[vdW-DF3-opt2] cotunnite (Cl2Pb): volume of the conventional unit cell = 310.8 Å³, number of formula units Z = 4
[HSE06] Cu3Nb4 (P6/mmm): cell volume V (Z = 1) = 106.6 Å³
[r²SCAN+rVV10] Au2Ge2Te5 (P-3m1): cell volume V = 226.9 Å³, number of formula units Z = 1
[r²SCAN+U] NaO8S2V (R-3): conventional cell volume (hexagonal axes, 36 atoms) = 428.8 Å³